Computed values

Q: What does HSE06 with spin–orbit coupling give for p-type transport in ZnO (P3m1)?
A: The highest power factor over relaxation time (300 K) is 13 ×10¹⁰ W/(m K² s), the highest power factor over relaxation time (600 K) is 35 ×10¹⁰ W/(m K² s) and the highest power factor over relaxation time (900 K) is 57 ×10¹⁰ W/(m K² s).

Task: estimate the r²SCAN result for LaPd2InGa2 (P-3m1).
Answer: nearest neighbours (Pd–Ga) 2.59 Å, nearest neighbours (Pd–In) 2.79 Å and nearest neighbours (La–Ga) 3.20 Å

Task: estimate the r²SCAN result for Nd6Pd13Zn4 (Im-3m).
Answer: reflectance (450 nm) 50 %, reflectance (550 nm) 49 %, reflectance (633 nm) 56 % and reflectance (650 nm) 58 %

Q: What does r2SCAN+rVV10 give for CsRb3Hg4Br12 (R32)?
A: The nearest neighbours (Hg–Br) is 2.54 Å, the nearest neighbours (Rb–Br) is 3.34 Å and the nearest neighbours (Cs–Br) is 3.64 Å.

Task: estimate the r²SCAN result for Fe6CoGe (R-3m).
Answer: formation energy -0.08 eV/atom

Q: What does r²SCAN give for Ba3InO (Pm-3m)?
A: The lowest optical phonon at the zone centre (negative if imaginary) is 40.17 cm⁻¹.

Task: estimate the r2SCAN+U result for a neutral O monovacancy (V_O) in NaCa9Ti9TaSi10O50 (P1).
Answer: change of the net moment by a vacancy 0.00 μB

Task: estimate the r²SCAN result for FeSeS (P2/m).
Answer: gap slope with pressure 7.3 meV/GPa, calculated gap slope with log volume -1.00 eV, calculated least direct gap slope with log volume -2.20 eV and hydrostatic bulk modulus 136 GPa

Task: estimate the r²SCAN result for Sr2MgPd3Sb4 (P-4m2).
Answer: formation energy -0.82 eV/atom

Q: What does r²SCAN give for Sc2MgRh5Si2 (P4/mbm)?
A: The mean Bader basin volume (Sc) is 10.6 Å³, the mean Bader basin volume (Mg) is 5.5 Å³, the mean Bader basin volume (Rh) is 21.3 Å³ and the mean Bader basin volume (Si) is 9.9 Å³.

Q: What does r²SCAN give for Hf2Ni2P3 (C2/m)?
A: The mean Bader basin volume (Hf) is 12.8 Å³, the mean Bader basin volume (Ni) is 11.5 Å³ and the mean Bader basin volume (P) is 18.2 Å³.

Q: What does LDA give for Mg2ZnCd2O5 (Imm2)?
A: The hole mass (harmonic mean over directions) is 1.134 m_e and the energy of mixing from Mg2Zn3O5 and Mg2Cd3O5 in the Imm2 structure is 0.128 meV/atom.